1. Sr3B2O6 in R-3c, rhombohedral, negative charge carriers (e⁻): HSE06 + spin-orbit coupling thermoelectric power (TEP) at 300 K with doping of 1e+18 per cubic centimetre -397 uV/K, thermoelectric power (TEP) at 300 K with doping of 1e+19 per cubic centimetre -207 uV/K, thermoelectric power (TEP) at 300 K with doping of 1e+20 per cubic centimetre -66 uV/K
2. BaAlBO3F2 in P-62c, hexagonal, p-type conduction: HSE06 + spin-orbit coupling (remark: The holes are so heavy that they may hop rather than move in bands, which the calculation assumes) thermoelectric power (TEP) at 300 K with doping of 1e+18 per cubic centimetre 806 uV/K, thermoelectric power (TEP) at 300 K with doping of 1e+19 per cubic centimetre 607 uV/K, thermoelectric power (TEP) at 300 K with doping of 1e+20 per cubic centimetre 409 uV/K, thermoelectric power (TEP) at 300 K with doping of 1e+21 per cubic centimetre 210 uV/K
3. Pt9Cu3B5 in P-62m, electrons: r2SCAN + spin-orbit coupling (remark: The undoped crystal's own electrons and holes change the coefficient by 10 μV/K or more up to 10²¹ per cm³ at 300 K, up to 10²¹ at 600 K and up to 10²¹ at 900 K, and the second set's often at heavier doping and lower temperature too. Those values hang on the overlap, and on giving electrons and holes the same relaxation time. r2SCAN can close a real gap. HSE06 gives these bands no gap) thermoelectric power (TEP) at 300 K with doping of 1e+18 per cubic centimetre -12 uV/K, thermoelectric power (TEP) at 300 K with doping of 1e+19 per cubic centimetre -12 uV/K, thermoelectric power (TEP) at 300 K with doping of 1e+20 per cubic centimetre -12 uV/K, thermoelectric power (TEP) at 300 K with doping of 1e+21 per cubic centimetre -13 uV/K
4. AgCaP in P-62m, hexagonal, negative charge carriers (e⁻): HSE06 + spin-orbit coupling thermoelectric power (TEP) at 300 K with doping of 1e+18 per cubic centimetre -160 uV/K, thermoelectric power (TEP) at 300 K with doping of 1e+19 per cubic centimetre -54 uV/K
5. AgTlS in Pnma, orthorhombic, negative charge carriers (e⁻): HSE06 + spin-orbit coupling thermoelectric power (TEP) at 300 K with doping of 1e+18 per cubic centimetre -408 uV/K, thermoelectric power (TEP) at 300 K with doping of 1e+19 per cubic centimetre -214 uV/K, thermoelectric power (TEP) at 300 K with doping of 1e+20 per cubic centimetre -60 uV/K
6. NaAuI4O12 in P1, triclinic, p-type conduction: r2SCAN + spin-orbit coupling (remark: The holes are so heavy that they may hop rather than move in bands, which the calculation assumes) thermoelectric power (TEP) at 300 K with doping of 1e+18 per cubic centimetre 726 uV/K, thermoelectric power (TEP) at 300 K with doping of 1e+19 per cubic centimetre 528 uV/K, thermoelectric power (TEP) at 300 K with doping of 1e+20 per cubic centimetre 330 uV/K, thermoelectric power (TEP) at 300 K with doping of 1e+21 per cubic centimetre 135 uV/K
7. Tb2Ba3O5Cl2 in I4/mmm, tetragonal, negative charge carriers (e⁻): r2SCAN + spin-orbit coupling thermoelectric power (TEP) at 300 K with doping of 1e+18 per cubic centimetre -452 uV/K, thermoelectric power (TEP) at 300 K with doping of 1e+19 per cubic centimetre -258 uV/K, thermoelectric power (TEP) at 300 K with doping of 1e+20 per cubic centimetre -97 uV/K, thermoelectric power (TEP) at 300 K with doping of 1e+21 per cubic centimetre -26 uV/K
8. YAl3O6 in C2/c, holes: HSE06 + spin-orbit coupling thermoelectric power (TEP) at 300 K with doping of 1e+18 per cubic centimetre 663 uV/K, thermoelectric power (TEP) at 300 K with doping of 1e+19 per cubic centimetre 465 uV/K, thermoelectric power (TEP) at 300 K with doping of 1e+20 per cubic centimetre 269 uV/K, thermoelectric power (TEP) at 300 K with doping of 1e+21 per cubic centimetre 93 uV/K
9. HgCdTe2 in P-4m2, electrons: r2SCAN + spin-orbit coupling (remark: The undoped crystal's own electrons and holes change the coefficient by 10 μV/K or more up to 10¹⁸ per cm³ at 600 K and up to 10¹⁹ at 900 K, and the second set's often at heavier doping and lower temperature too. Those values hang on the gap, and on giving electrons and holes the same relaxation time. r2SCAN usually makes a gap too narrow. HSE06 gives these bands a gap of 0.45 eV) thermoelectric power (TEP) at 300 K with doping of 1e+18 per cubic centimetre -79 uV/K, thermoelectric power (TEP) at 300 K with doping of 1e+19 per cubic centimetre -40 uV/K
10. GaAgOS in P2_1/c, monoclinic, p-type conduction: r2SCAN + spin-orbit coupling (remark: The undoped crystal's own electrons and holes change the coefficient by 10 μV/K or more up to 10¹⁸ per cm³ at 900 K, and the second set's often at heavier doping and lower temperature too. Those values hang on the gap, and on giving electrons and holes the same relaxation time. r2SCAN usually makes a gap too narrow. HSE06 gives these bands a gap of 1.91 eV) thermoelectric power (TEP) at 300 K with doping of 1e+18 per cubic centimetre 716 uV/K, thermoelectric power (TEP) at 300 K with doping of 1e+19 per cubic centimetre 517 uV/K, thermoelectric power (TEP) at 300 K with doping of 1e+20 per cubic centimetre 321 uV/K, thermoelectric power (TEP) at 300 K with doping of 1e+21 per cubic centimetre 136 uV/K
11. sapphire (Al2O3), p-type conduction: HSE06 + spin-orbit coupling thermoelectric power (TEP) at 300 K with doping of 1e+18 per cubic centimetre 728 uV/K, thermoelectric power (TEP) at 300 K with doping of 1e+19 per cubic centimetre 530 uV/K, thermoelectric power (TEP) at 300 K with doping of 1e+20 per cubic centimetre 340 uV/K, thermoelectric power (TEP) at 300 K with doping of 1e+21 per cubic centimetre 172 uV/K
12. CrSr3N3 in P6_3/m, hexagonal, p-type conduction: HSE06 + spin-orbit coupling thermoelectric power (TEP) at 300 K with doping of 1e+18 per cubic centimetre -6 uV/K, thermoelectric power (TEP) at 300 K with doping of 1e+19 per cubic centimetre -6 uV/K, thermoelectric power (TEP) at 300 K with doping of 1e+20 per cubic centimetre -7 uV/K, thermoelectric power (TEP) at 300 K with doping of 1e+21 per cubic centimetre 1 uV/K